First-principles data

With r²SCAN+U shifted to the HSE06 gap, we obtain for BaFeTeO6 (P312) a calculated E_onset − E_g of 0.10 eV, a lowest photon energy with direct absorption coefficient α_dir ≥ 10 μm⁻¹ of 1.78 eV and an ideal solar cell efficiency for a 0.5 μm thick absorber with direct absorption only of 23.4 %.
With r²SCAN shifted to the HSE06 gap, we obtain for LiBaScSe3 (Cmcm) a calculated E_onset − E_g of 0.58 eV, a lowest photon energy with direct absorption coefficient α_dir ≥ 10 μm⁻¹ of 3.20 eV, a direct absorption coefficient at 589 nm of 0.00 per μm and an ideal solar cell efficiency for a 0.5 μm thick absorber with direct absorption only of 9.5 %.
With r²SCAN+U+rVV10 shifted to the HSE06 gap, we obtain for C12H18Mn3N4O18 (P-1) a calculated E_onset − E_g of 0.14 eV, a lowest photon energy with direct absorption coefficient α_dir ≥ 10 μm⁻¹ of 3.90 eV, a direct absorption coefficient at 589 nm of 0.00 per μm and an ideal solar cell efficiency for a 0.5 μm thick absorber with direct absorption only of 3.9 %.
With r²SCAN shifted to the HSE06 gap, we obtain for KRhF5 (Imma) a calculated E_onset − E_g of 0.47 eV, a lowest photon energy with direct absorption coefficient α_dir ≥ 10 μm⁻¹ of 3.35 eV, a direct absorption coefficient at 589 nm of 0.00 per μm and an ideal solar cell efficiency for a 0.5 μm thick absorber with direct absorption only of 2.3 %.
With r²SCAN+rVV10 shifted to the HSE06 gap, we obtain for Ca2YbAsCl3 (P4/mmm) a calculated E_onset − E_g of 0.00 eV, a lowest photon energy with direct absorption coefficient α_dir ≥ 10 μm⁻¹ of 1.84 eV, a direct absorption coefficient at 589 nm of 22 per μm and an ideal solar cell efficiency for a 0.5 μm thick absorber with direct absorption only of 27.1 %.
With r²SCAN shifted to the HSE06 gap+SOC, we obtain for Cs2TlBi (P21/m) a calculated E_onset − E_g of 0.10 eV, a lowest photon energy with direct absorption coefficient α_dir ≥ 10 μm⁻¹ of 1.21 eV, a direct absorption coefficient at 589 nm of 25 per μm and an ideal solar cell efficiency for a 0.5 μm thick absorber with direct absorption only of 12.1 %.
Calculations on AcCuIrO5 (P-1) with r²SCAN shifted to the HSE06 gap yield a calculated E_onset − E_g of 0.01 eV, a lowest photon energy with direct absorption coefficient α_dir ≥ 10 μm⁻¹ of 1.53 eV, a direct absorption coefficient at 589 nm of 21 per μm and an ideal solar cell efficiency for a 0.5 μm thick absorber with direct absorption only of 31.7 %.
Calculations on NaHgMnCl6 (C2/c) with r²SCAN+U+rVV10 shifted to the HSE06 gap yield a calculated E_onset − E_g of 0.05 eV, a lowest photon energy with direct absorption coefficient α_dir ≥ 10 μm⁻¹ of 2.17 eV, a direct absorption coefficient at 589 nm of 3.2 per μm and an ideal solar cell efficiency for a 0.5 μm thick absorber with direct absorption only of 19.4 %.
Calculations on SmTbBr3 (C2/m) with r²SCAN+rVV10 shifted to the HSE06 gap (remark: 4f levels left out) yield a calculated E_onset − E_g of 0.13 eV, a lowest photon energy with direct absorption coefficient α_dir ≥ 10 μm⁻¹ of 1.41 eV, a direct absorption coefficient at 589 nm of 21 per μm and an ideal solar cell efficiency for a 0.5 μm thick absorber with direct absorption only of 28.7 %.
Calculations on Sr3SiP4 (Pnma) with r²SCAN shifted to the HSE06 gap yield a calculated E_onset − E_g of 0.03 eV, a lowest photon energy with direct absorption coefficient α_dir ≥ 10 μm⁻¹ of 2.14 eV and an ideal solar cell efficiency for a 0.5 μm thick absorber with direct absorption only of 22.9 %.
Calculations on CuNbO3 (P21/c) with r²SCAN shifted to the HSE06 gap yield a calculated E_onset − E_g of 0.33 eV, a direct absorption coefficient at 589 nm of 0.65 per μm and an ideal solar cell efficiency for a 0.5 μm thick absorber with direct absorption only of 17.3 %.
With r²SCAN+rVV10 shifted to the HSE06 gap, we obtain for grumiplucite (Bi2HgS4) (C2/m) a calculated E_onset − E_g of 0.51 eV, a lowest photon energy with direct absorption coefficient α_dir ≥ 10 μm⁻¹ of 2.71 eV, a direct absorption coefficient at 589 nm of 0.13 per μm and an ideal solar cell efficiency for a 0.5 μm thick absorber with direct absorption only of 13.7 %.